DFT results

| Compound | Symmetry | Theory | Remark | Result |
|---|---|---|---|---|
| NaNb3B8 | Fmmm | r²SCAN | - | net moment 0.00 μB per formula unit |
| Zr5CuPb3 | #193 | r²SCAN | - | magnetic moment per formula unit 0.00 μB |
| Cs5Sc2Ga3S10 | C2/c | HSE | - | magnetic moment 0.00 μB per formula unit |
| Co3SiN4 | #31 | r²SCAN | - | net moment 0.00 μB/formula unit |
| HfVS4 | #10 | GGA-PBEsol | - | total spin moment 1.01 μB per formula unit |
| Pd2TeI2 | I41/amd | r2SCAN+rVV10 | - | net magnetic moment 0.00 μB/formula unit |
| Sc3Ni2Al4 | #174 | r²SCAN | - | total magnetic moment 0.00 μB per formula unit |
| SbVSe4 | #187 | LDA | another spin order may be lower | total spin moment 0.77 μB/formula unit |
| Pr3IrTe2 | #12 | r²SCAN | 4f moments left out | net moment 0.00 μB/formula unit |
| V2Ni | #139 | r²SCAN | - | magnetic moment 0.00 μB per formula unit |
| LaIrH6 | #166 | GGA-PBE | - | net magnetic moment per formula unit 0.00 μB |
| Ti3Mn2Ag | #123 | revTPSS | - | net magnetic moment 0.00 μB per formula unit |
| rutile FeF2 | P42/mnm | GGA-PBEsol | in its own antiferromagnetic order | magnetic moment per formula unit 0.00 μB |
| CrRu4NbN6 | #164 | LAK | another spin order may be lower | magnetic moment 1.16 μB per formula unit |
| CoPtAl2 | #4 | HSEsol | another spin order may be lower | net moment 1.08 μB/formula unit |
| Mn4Zn9 | #217 | r²SCAN | - | magnetic moment per formula unit 7.05 μB |
| Cd2CuC10N4O8H14Cl4 | P-1 | PBEsol+SOC | - | net moment per formula unit 1.00 μB |
| Co3PdNi | #63 | r²SCAN | another spin order may be lower | magnetic moment per formula unit 6.49 μB |
| CrSe2 | #205 | HSE | another spin order may be lower | net magnetic moment 2.06 μB per formula unit |
| MgFeCr4O8 | #8 | r2SCAN+U | - | magnetic moment per formula unit 2.00 μB |
| LiIr2Ge | #225 | r²SCAN | - | net magnetic moment 0.00 μB per formula unit |
| As2Te2Se | R-3m | rev-vdW-DF2 | - | magnetic moment 0.00 μB per formula unit |
| RaSnO3 | #166 | r²SCAN | - | magnetic moment 0.00 μB per formula unit |
| Sm2Ir2Cu | #71 | r²SCAN | 4f moments left out | magnetic moment per formula unit 0.00 μB |